First-principles data

compound & symmetry & case & method & remark & result \\
\hline
Ag3VSSe3 & R3m & - & r²SCAN & doubtful & conduction-band effective mass 3.80 m_0 \\
cubic ordered Na$_{5.5}$Li$_{2.5}$Ba$_7$N$_3$ & F$\bar{4}$3m, no. 216 & (100) surface, Ba termination above N & r²SCAN & - & work function 2.39 eV \\
rhombohedral Cd$_5$ZnS$_5$Se & R3, no. 146 & - & HSE06 & - & calculated largest spacing between adjacent energy levels near the Fermi level 2.149 eV; calculated E$_{gap}$ (HOMO-LUMO) 2.149 eV \\
tetragonal Y$_5$Zn$_2$Sb & I4/mcm, no. 140 & - & r²SCAN & - & enthalpy of formation -0.58 eV atom⁻¹ \\
trigonal BaLa$_2$Co$_3$O$_9$ & P$\bar{3}$, no. 147 & - & r2SCAN+U & - & maximum ρλ over the transport axes 60.3 ×10⁻¹⁶ Ω m²; spin polarization of the current 100 % \\
hexagonal silver monoiodide (AgI) & P6$_3$mc, no. 186 & - & r2SCAN+rVV10 shifted to the HSE06 gap & - & calculated blueshift of the absorption onset from the bandgap 0.05 eV; direct-transition absorption onset at α = 10 × 10⁴ cm⁻¹ 3.82 eV; α$_{dir}$(589 nm) 0.00 per μm; limiting efficiency of a 0.5-micrometre-thick solar cell based on the direct absorption spectrum 10.7 % \\
Y4Te3S2 & C2/m & (31-2) surface & r²SCAN & - & surface formation energy 0.44 J/m2 \\
Mg2ZnF6 & Cmmm & temperature: 300 & r²SCAN & - & lattice thermal conductivity along the c axis at 300 K (BTE, r2SCAN) 13.52 W/mK \\
Ru on BP(110) & - & - & r2SCAN with HSE06 band edges & this method failed a lab check: a barrier's change between two contacts on one III–V crystal; this method failed a lab check: a barrier's change between two nitrides or other such compounds on Si or Ge & Schottky barrier Φ$_n$ 1.22 eV; Schottky barrier Φ$_p$ 0.72 eV \\
rhombohedral SrCuAu$_4$Sn$_2$ & R$\bar{3}$m, no. 166 & - & r²SCAN & - & width of the hyperbolic frequency range 0.30 eV; average imaginary part of the interband relative permittivity (800–2500 nm) 39 \\
tetragonal NbPt$_5$Al & P4/mmm, no. 123 & - & r²SCAN & - & Nb-site V$_{zz}$ 1.07 ×10²¹ V/m²; asymmetry parameter of the electric field gradient at Nb 0.00; magnitude of e²qQ/h at the Nb site 8.29 MHz; highest-frequency Nb NQR line 1.38 MHz; Al-site V$_{zz}$ 0.24 ×10²¹ V/m²; asymmetry parameter of the electric field gradient at Al 0.00 \\
monoclinic FrCrF$_6$ & C2/m, no. 12 & - & r2SCAN+U shifted to the HSE06 gap & - & direct-transition absorption onset at α = 1 × 10⁴ cm⁻¹ 2.93 eV; calculated blueshift of the absorption onset from the bandgap 0.02 eV; direct-transition absorption onset at α = 10 × 10⁴ cm⁻¹ 4.64 eV; α$_{dir}$(589 nm) 0.00 per μm; limiting efficiency of a 0.5-micrometre-thick solar cell based on the direct absorption spectrum 2.0 % \\
monoclinic Nb$_{11}$ReAl$_4$ & Cc, no. 9 & large pair separation & rSCAN & - & density of electronic states g(E) within roughly 0.4 eV on either side of the Fermi level 1.054 states/eV per atom \\
Ge$_{23}$Sb$_{39}$Te$_{23}$Se$_{15}$ glass (at.%) & - & - & r2SCAN+rVV10 & a learned potential made the glass & density ρ 5.596 g cm⁻³; elastic modulus 27.863 GPa; average coordination number 2.987; average bond distance 2.727 Å; E$_{form}$ 0.025 eV atom⁻¹ \\
tetragonal CaIrGa$_5$ & P4/mmm, no. 123 & - & r²SCAN & - & real part ε$_1$ of the complex permittivity for 633 nm light -8.4; imaginary part of the dielectric constant at a wavelength of 633 nm 27 \\
La3Si2 & P4/mbm & - & r²SCAN & - & lanthanum 5d density of states at the Fermi energy per eV per lanthanum atom 1.01; lanthanum 4f density of states at the Fermi energy per eV per lanthanum atom 0.072; silicon 3p density of states at the Fermi energy per eV per silicon atom 0.22 \\